Computed values

r2SCAN+U run on Co4B6O13 (I-43m), (100) surface, ending in half a plane of B over 2 Co finished: moment within spheres of topmost atoms (Co) = 2.33 μB